Calculated properties

| compound | space group | system | method | remark | result |
|---|---|---|---|---|---|
| LaMgZn | P-6m2 | - | DFT (r2SCAN) | - | unscreened Drude plasma energy 4.01 eV; smallest eigenvalue of the unscreened plasma frequency tensor 3.39 eV; lowest bulk plasmon energy 11.75 eV; plasmonic quality factor −ε1/ε2 at 633 nm 0.61; solar absorptance of an opaque sample 34 %; fraction of daylight transmitted by a 10-nm-thick film 28 % |
| Cs2F6GaK | Fm-3m | - | HSE06+BSE | - | ground-state direct-exciton binding energy 2.048 eV; lowest dipole-allowed exciton energy 7.075 eV; n(589 nm) with excitonic effects 1.546 |
| CsGeI6V | C2 | - | r2SCAN+U+rVV10 | - | energy above hull (E_hull) 95 meV per atom; mass per unit volume 4.17 g/cm^3; E_form (SOC) -0.699 eV atom⁻¹ |
| KLaTe2 | R-3m | Zr replacing La (Zr_La) | DD-RSH-CAM | further charges may be stable | E(+/0) - E_VBM 1.89 eV; E_CBM - E(+/0) 0.67 eV |
| FeGa4Sc2Sn2 | I4/mmm | - | DFT-PBEsol | - | lowest optical-branch frequency at the BZ center (negative for an imaginary mode) 56.83 cm⁻¹ |
| HfCu2Al5 | I4/mmm | - | DFT (r2SCAN) | - | mean interband ε″ (800–2500 nm) 32 |
| Ni3Pt2Ta2 | C2/m | - | DFT (r2SCAN) | - | Vzz at the Ta nucleus -7.82 ×10²¹ V/m²; magnitude of e²qQ/h at the Ta site 599 MHz; highest pure quadrupole resonance frequency of tantalum 128 MHz |
| As2Se2Te | R3m | - | r2SCAN+rVV10 | - | mass per unit volume 5.84 g/cm^3; decomposition energy (negative if stable) 21 meV per atom; cohesive energy 2.88 eV atom⁻¹ |